First-principles data

crystal & space group & method & result \\
\hline
O6 Si2 Sn1 & C222 & DFT-PBE & volume of the conventional unit cell 297.7 Å³; number of atoms in the cell 18 \\
Ru1 Ta2 & Fmmm & MACE-MPA-0 (machine-learned potential) & cell volume V 199.1 Å³; number of formula units Z 4 \\
As1 Cr1 Mn1 & P4/nmm & DFT-r2SCAN & volume of the conventional unit cell (Z = 2) 93.60 Å³ \\
LaCl3 & Pm-3m & r²SCAN+rVV10 & cell volume 308.0 Å³; number of formula units Z 3; volume per atom 25.67 Å³ \\
Sb2S3 & C2/m & PET-OMat-S+D3(BJ) (machine-learned potential) & cell volume V (Z = 4) 481.2 Å³ \\
Fe1 La1 O6 Ti2 & R3 & DFT-PBEsol & volume of the unit cell (hexagonal axes, Z = 3) 336.8 Å³ \\
C1 O5 Zn3 & P21 & r²SCAN+rVV10 & unit cell volume (72 atoms) 735.1 Å³ \\
L12 LiAl3 & - & DFT-r2SCAN & volume of the conventional unit cell (Z = 1) 64.04 Å³; volume per atom 16.01 Å³ \\
Al2 Ru3 Sc1 & P-3m1 & DFT-r2SCAN & unit cell volume 85.56 Å³; number of formula units Z 1; volume per atom 14.26 Å³ \\
ordered Ga0.2Al0.8As0.8Sb0.2 & Imm2 & PET-OMAD-S (machine-learned potential) & unit cell volume 480.8 Å³; number of atoms in the cell 20 \\
Ga2TeS & R-3m & DFT-PBEsol & cell volume (hexagonal axes) 250.1 Å³; number of formula units Z 3 \\
Al1 Na1 Te2 & I-42d & DFT-r2SCAN & unit cell volume (16 atoms) 541.8 Å³ \\